Simulation summary

- trigonal CsBaAcCl6 in P-31c: r²SCAN+rVV10 E_above_hull 154 meV per atom, atomization energy per atom 4.35 eV/atom, ρ 3.26 g/cm³, formation energy with SOC -2.716 eV/atom
- orthorhombic sodium triniobate in Pmmn: r2SCAN E_above_hull 23 meV per atom, atomization energy per atom 6.42 eV/atom, ρ 4.18 g/cm³
- K2PaF6 in P42/mnm: r2SCAN E_above_hull 59 meV per atom, atomization energy per atom 5.15 eV/atom, ρ 3.68 g/cm³, formation energy with SOC -3.667 eV/atom
- monoclinic CsRbCN2 in Cm: r2SCAN E_above_hull 13 meV per atom, atomization energy per atom 4.28 eV/atom, ρ 3.80 g/cm³
- tetragonal Ce2Hf2O5S2 in I4/mmm: r2SCAN E_above_hull 0.0 meV per atom, atomization energy per atom 7.11 eV/atom, ρ 6.75 g/cm³, formation energy with SOC -3.397 eV/atom
- monoclinic TbTmSi2O7 in C2: r2SCAN (remark: 4f levels left out) E_above_hull 2 meV per atom, ρ 5.83 g/cm³
- triclinic V2O3F3 in P1: r²SCAN+U E_above_hull 35 meV per atom, ρ 3.43 g/cm³
- orthorhombic indium oxyfluoride in Fddd: r2SCAN E_above_hull 0.0 meV per atom, atomization energy per atom 4.34 eV/atom, ρ 6.57 g/cm³ [experimental value: density = 6.6 g/cm³]
- Ag2Mn3V3O12 in C2/c: r²SCAN+U E_above_hull 2 meV per atom, ρ 4.87 g/cm³
- Ca2LaUS6 in R3: r²SCAN+rVV10 E_above_hull 104 meV per atom, atomization energy per atom 5.41 eV/atom, ρ 4.07 g/cm³, formation energy with SOC -2.109 eV/atom
- hexagonal Dy3NiGaSe7 in P6_3: r2SCAN (remark: 4f levels left out) E_above_hull 26 meV per atom, ρ 6.98 g/cm³, non-4f contribution to the total magnetic moment 0.00 μB per formula unit
- orthorhombic Na2SrVO(PO4)2 in Pnma: r²SCAN+U E_above_hull 0.0 meV per atom, ρ 3.59 g/cm³
- tetragonal Cs2ReO2Cl4 in I4/mmm: r²SCAN+rVV10 E_above_hull 91 meV per atom, atomization energy per atom 4.04 eV/atom, ρ 4.27 g/cm³, formation energy with SOC -1.751 eV/atom
- monoclinic Cu2ZrTeSe2 in C2/m: r2SCAN E_above_hull 54 meV per atom, atomization energy per atom 4.24 eV/atom, ρ 6.20 g/cm³, formation energy with SOC -0.768 eV/atom
- monoclinic SrInBr2Cl in P2_1/m: r²SCAN+rVV10 E_above_hull 66 meV per atom, atomization energy per atom 3.63 eV/atom, ρ 4.00 g/cm³
- Cs4LaCe3Se8 in R-3m: r²SCAN+rVV10 E_above_hull 0.0 meV per atom, atomization energy per atom 4.67 eV/atom, ρ 5.09 g/cm³
- orthorhombic Rb2PtAuO4 in Amm2: r2SCAN E_above_hull 59 meV per atom, atomization energy per atom 3.69 eV/atom, ρ 5.97 g/cm³, formation energy with SOC -0.960 eV/atom
- Na3MnTi2S6 in P-1: r2SCAN E_above_hull 0.0 meV per atom, atomization energy per atom 4.27 eV/atom, ρ 3.05 g/cm³
- AgBS2O8 in P4/ncc: r2SCAN E_above_hull 0.0 meV per atom, atomization energy per atom 4.59 eV/atom, ρ 3.75 g/cm³
- monoclinic C20H14N2 in P2_1: r²SCAN+rVV10 E_above_hull 195 meV per atom, atomization energy per atom 5.42 eV/atom, ρ 1.37 g/cm³
- rhombohedral Cs3SbSeS3 in R3c: r²SCAN+rVV10 E_above_hull 28 meV per atom, atomization energy per atom 3.23 eV/atom, ρ 3.95 g/cm³, formation energy with SOC -1.093 eV/atom
- TlGaCl5 in P-1: r²SCAN+rVV10 E_above_hull 30 meV per atom, atomization energy per atom 2.94 eV/atom, ρ 3.65 g/cm³, formation energy with SOC -1.211 eV/atom
- monoclinic K4Sr2TiAs4 in Cc: r²SCAN+rVV10 E_above_hull 0.0 meV per atom, atomization energy per atom 3.22 eV/atom, ρ 3.24 g/cm³
- tetragonal LiTl2SbS4 in I-4: r²SCAN+rVV10 E_above_hull 34 meV per atom, atomization energy per atom 3.23 eV/atom, ρ 5.23 g/cm³, formation energy with SOC -0.511 eV/atom